When Ca3ZnO in Pm-3m is calculated with HSE06, the unit cell volume (5 atoms) is 113.4 Å³ and the volume per atom is 22.68 Å³. We ran r2SCAN on Zr2Pt9Zn in P4/mmm and found that its unit cell volume (Z = 1) is 189.1 Å³ and its volume per atom is 15.76 Å³. When Pd8Zn2Bi in C2/m is calculated with PBEsol, the unit cell volume is 333.1 Å³, the number of formula units Z is 2 and the volume per atom is 15.14 Å³. When MgNb2N4 in Fd-3m is calculated with r2SCAN, the unit cell volume is 681.0 Å³ and the number of formula units Z is 8. We ran PBEsol on K3VO4 in Imm2 and found that its unit cell volume is 307.9 Å³ and its number of atoms in the cell is 16. We ran r2SCAN on Rb3U2NpO9 in P-3m1 and found that its unit cell volume is 243.3 Å³ and its number of formula units Z is 1. We ran PBE on tetragonal SrTiO3 in I4/mcm and found that its unit cell volume is 243.9 Å³ and its number of formula units Z is 4. When MgH2Se2O8 in P21/c is calculated with r²SCAN+rVV10, the unit cell volume (Z = 2) is 309.1 Å³. We ran r2SCAN on Mg5ZnN4 in Pmmn and found that its unit cell volume is 242.8 Å³ and its number of atoms in the cell is 20. When Sc2ZrO5 in Cmcm is calculated with HSE06, the unit cell volume is 430.4 Å³ and the number of atoms in the cell is 32. When PbSi4O9 in C2 is calculated with r2SCAN, the unit cell volume is 311.5 Å³ and the number of atoms in the cell is 28. When Ni3In in Pm-3m is calculated with HSE06 (remark: doubtful), the unit cell volume is 51.74 Å³ and the number of formula units Z is 1. We ran r2SCAN on Ta6InGa in Pm-3 and found that its unit cell volume is 143.3 Å³, its number of formula units Z is 1 and its volume per atom is 17.91 Å³. We ran PBEsol on Li8Po3Te in Pm-3m and found that its unit cell volume (12 atoms) is 286.5 Å³. When MgSc(CN2)N in P21/m is calculated with r2SCAN, the unit cell volume (Z = 2) is 133.0 Å³. When PbSnPSb in R3m is calculated with revPBE+D3(BJ), the unit cell volume (hexagonal axes, 12 atoms) is 427.7 Å³. When InAl2P3 in I-4m2 is calculated with r2SCAN, the unit cell volume (Z = 2) is 265.0 Å³. We ran PBE+U on Pb3V2O7 in Ccce and found that its unit cell volume (48 atoms) is 676.8 Å³. When 21R-SiC is calculated with MEAM (force field), the unit cell volume (hexagonal axes) is 434.8 Å³ and the number of formula units Z is 21. We ran r2SCAN on SnGeO3 in R-3 and found that its unit cell volume (hexagonal axes) is 482.7 Å³ and its number of formula units Z is 6. When Zr6RhIn in R-3 is calculated with r2SCAN, the unit cell volume (hexagonal axes) is 514.8 Å³ and the number of atoms in the cell is 24. When WZ AlAs is calculated with CHGNet 0.3.0 (machine-learned potential), the unit cell volume is 94.29 Å³, the number of atoms in the cell is 4 and the volume per atom is 23.57 Å³. When NaSbHf2O6 in I-42m is calculated with PBEsol, the unit cell volume (Z = 2) is 255.3 Å³. When NbP2 in C2/m is calculated with PBE, the unit cell volume is 193.8 Å³, the number of formula units Z is 4 and the volume per atom is 16.15 Å³. We ran PBEsol on InGe in P4/mmm and found that its unit cell volume is 43.57 Å³, its number of atoms in the cell is 2 and its volume per atom is 21.79 Å³. When LuPtP in Amm2 is calculated with r2SCAN, the unit cell volume is 108.9 Å³ and the number of atoms in the cell is 6. We ran SCAN+rVV10 on Li4Rh2AlGa in P-4m2 and found that its unit cell volume is 103.0 Å³ and its number of formula units Z is 1. When KRhS2 in R-3m is calculated with MACE-MPA-0 (machine-learned potential), the unit cell volume (hexagonal axes) is 297.4 Å³ and the number of formula units Z is 3. When SrAuSn2 in Cmcm is calculated with PBEsol, the unit cell volume (16 atoms) is 430.7 Å³. When Bi2FePdO6 in Pc is calculated with r²SCAN+U+rVV10, the unit cell volume (Z = 4) is 556.4 Å³. When CuI in P4/nmm is calculated with PET-MAD-S 1.6+D3(BJ) (machine-learned potential), the unit cell volume (4 atoms) is 103.4 Å³. We ran PBEsol on cubic CsSnBr3 in Pm-3m and found that its unit cell volume is 193.4 Å³ and its number of formula units Z is 1.